r2SCAN+rVV10 predicts that Cu3VS4(110) [P-43m] with a ScTaO4(110) [P2/c] overlayer has an ideal work of separation of 0.828 J/m^2, a minimum distance across the interface d_min of 2.06 angstrom and an interface dipole potential step ΔV of -0.351 eV. r2SCAN+rVV10 predicts that TiW(100) [Fd-3m] [bcc (100)] with an YSi2(001) [I41/amd] overlayer has an ideal work of separation of 3.97 J/m^2, a minimum distance across the interface d_min of 2.45 angstrom and a ΔΦ (film relative to the substrate) of 0.73 eV. r2SCAN+rVV10 gives ZnAl2O4(110) [Fd-3m] with an YPd3(110) [Pm-3m] overlayer (remark: this method failed a lab check: work of separation) an ideal work of separation of 2.02 J/m^2. r2SCAN+rVV10 predicts that the W(110)/SrHfO3(001) interface (remark: this method failed a lab check: a work of adhesion's change between two substrates) has an ideal work of separation of 1.90 J/m^2, an interfacial work of adhesion (bounded above by 2γ of the metal) of 1.90 J/m^2 and a contact angle of 121 °. r2SCAN+rVV10 gives P21/m HfSe3(10-1) on P21/c Mg3P2O8(011) an ideal work of separation of 0.35 J/m^2, a minimum distance across the interface d_min of 2.22 angstrom and an interface dipole potential step ΔV of -0.03 eV. r2SCAN+rVV10 predicts that YSe(100) [Fm-3m] with a LaS(100) [Fm-3m] overlayer has an ideal work of separation of 1.48 J/m^2, a minimum distance across the interface d_min of 2.76 angstrom and a ΔΦ (film relative to the substrate) of -0.552 eV. r2SCAN+rVV10 gives Ba2ZnN2(110) [I4/mmm] with a CdSnAs2(101) [I-42d] overlayer an ideal work of separation of 0.69 J/m^2, a minimum distance across the interface d_min of 2.33 angstrom and an interface dipole potential step ΔV of 1.79 eV. r2SCAN+rVV10 gives Hf3Al3C5(0001) [P63/mmc] with a NbP(101) [I41md] overlayer an ideal work of separation of 3.21 J/m^2, a minimum distance across the interface d_min of 2.30 angstrom and a ΔΦ (film relative to the substrate) of 2.33 eV. r2SCAN+rVV10 predicts that CdS(11-20) [P63mc] with a BaTe(100) [Fm-3m] overlayer has an ideal work of separation of 0.815 J/m^2, a minimum distance across the interface d_min of 2.94 angstrom and an interface dipole potential step ΔV of -1.74 eV. r2SCAN+rVV10 gives Fm-3m Au(110) on I4/mcm Cr5B3(112) an ideal work of separation of 3.48 J/m^2, a minimum distance across the interface d_min of 2.13 angstrom and a ΔΦ (film relative to the substrate) of 0.01 eV. r2SCAN+rVV10 gives Fe(110) on CaF2(111) (fluorite structure) (remark: this method failed a lab check: a work of adhesion's change between two substrates) an ideal work of separation of 0.490 J/m^2, an interfacial work of adhesion (bounded above by 2γ of the metal) of 0.491 J/m^2 and a contact angle of 146 °. r2SCAN+rVV10 gives Y2O3(110) [Ia-3] with a NbRh3(110) [Pm-3m] overlayer (remark: this method failed a lab check: work of separation) an ideal work of separation of 2.50 J/m^2. r2SCAN+rVV10 gives Pmmn Cu3Sn(001) on R-3c TeO3(11-20) (remark: this method failed a lab check: work of separation) an ideal work of separation of 2.31 J/m^2. r2SCAN+rVV10 predicts that InSe(0001) [P63/mmc] with a ZrO2(101) [P42/nmc] overlayer has an ideal work of separation of 0.347 J/m^2, a minimum distance across the interface d_min of 3.09 angstrom and an interface dipole potential step ΔV of 0.309 eV. r2SCAN+rVV10 gives HfO2(100) [P42/nmc] with an AlGaN2(100) [Pmc21] [wurtzite (11-20)] overlayer an ideal work of separation of 1.96 J/m^2, a minimum distance across the interface d_min of 1.80 angstrom and an interface dipole potential step ΔV of 1.13 eV. r2SCAN+rVV10 gives AgGaS2(110) [I-42d] with an AlP(110) [F-43m] overlayer, fit 2 a work of separation W_sep of 0.96 J/m^2, a closest atomic contact across the interface of 2.19 angstrom and an interfacial dipole shift of -0.14 eV. r2SCAN+rVV10 predicts that P63/mmc Nb2AlC(0001) on Amm2 BaTiO3(010) (remark: this method failed a lab check: work of separation) has an ideal work of separation of 2.10 J/m^2. r2SCAN+rVV10 predicts that SrTiO3(100) [Pm-3m] with a KBiS2(11-20) [R-3m] overlayer has an ideal work of separation of 0.62 J/m^2, a minimum distance across the interface d_min of 2.19 angstrom and an interface dipole potential step ΔV of -0.62 eV. r2SCAN+rVV10 gives the K(110)/LaAlO3(10−10) interface (remark: this method failed a lab check: a work of adhesion's change between two substrates) an ideal work of separation of 0.50 J/m^2, an interfacial work of adhesion (bounded above by 2γ of the metal) of 0.26 J/m^2 and a contact angle of 0 °. r2SCAN+rVV10 predicts that Pmn21 Cu2HgSiSe4(010) on Fm-3m Mg2Ge(111) has an ideal work of separation of 0.62 J/m^2, a minimum distance across the interface d_min of 2.25 angstrom and an interface dipole potential step ΔV of 1.03 eV. r2SCAN+rVV10 gives Pnma IrSi(011) on P42/mnm ZnF2(101) (remark: this method failed a lab check: work of separation) an ideal work of separation of 1.25 J/m^2. r2SCAN+rVV10 predicts that C(100) [Fd-3m] with a Nb4N5(001) [I4/m] overlayer (remark: this method failed a lab check: work of separation) has an ideal work of separation of 2.19 J/m^2. r2SCAN+rVV10 predicts that Im-3m W(111) on R3m InSe(0001), fit 2 (remark: this method failed a lab check: work of separation) has an ideal work of separation of 1.60 J/m^2. r2SCAN+rVV10 predicts that Ba2ZrO4(001) [I4/mmm] with a HfRu(110) [Pm-3m] overlayer (remark: this method failed a lab check: work of separation) has an ideal work of separation of 1.21 J/m^2.